DFT results

Fe2P-type Pt2Ge | r2SCAN+D4 | unit-cell volume (Z = 3): 138.0 Å³ | volume per atom: 15.33 Å³
LiSeO4 in P-1, #2 | MACE-MPA-0+D3(BJ) (machine-learned potential) | unit cell volume: 152.4 Å³ | number of atoms in the cell: 12 | volume per atom: 12.70 Å³
nickel gallium arsenide (Ni7GaAs2) in I4/mmm, #139 | PET-OMat-S (machine-learned potential) | cell volume V (Z = 2): 253.1 Å³ | volume per atom: 12.65 Å³
barium platinum antimonide (BaPtSb2) in Cmcm, #63 | r2SCAN+rVV10 | unit cell volume (16 atoms): 445.3 Å³
SbI3Cl8 in P-1, #2 | rev-vdW-DF2 | unit-cell volume (12 atoms): 378.7 Å³
Ta-Cu compound TaCu in Pm-3m, #221 | LDA | cell volume (2 atoms): 28.47 Å³
CrBF6 in P-1, #2 | r2SCAN+U | unit cell volume (Z = 4): 388.8 Å³
NiSi2 in Cmce | r2SCAN+SOC | unit cell volume: 303.1 Å³ | number of formula units Z: 8
HgAs2O6 in P-31m, #162 | PET-OMat-S (machine-learned potential) | unit cell volume (Z = 1): 108.7 Å³
VSbO4 in Cmcm, #63 | r2SCAN+U | volume of the conventional unit cell (Z = 4): 364.3 Å³ | volume per atom: 15.18 Å³
Cu3In3Se2S4 in P-4m2, #115 | r2SCAN | volume of the conventional unit cell (12 atoms): 267.5 Å³
Al3InBP5 in Cm, #8 | SevenNet-0 (machine-learned potential) | conventional cell volume: 392.3 Å³ | number of formula units Z: 2 | volume per atom: 19.62 Å³
Hf-Mn compound HfMn3 in P3m1, #156 | r2SCAN | conventional cell volume (Z = 3): 186.7 Å³
cesium strontium bromide (CsSr2Br5) in I4/mcm, #140 | HSEsol | volume of the conventional unit cell (32 atoms): 1090 Å³
CdHg2ZnS4 in C2 | r2SCAN | volume of the conventional unit cell (16 atoms): 386.0 Å³ | volume per atom: 24.12 Å³
lanthanum titanium tantalum oxide (LaTiTaO6) in P-31c, #163 | MACE-MPA-0 (machine-learned potential) | unit cell volume: 248.2 Å³ | number of formula units Z: 2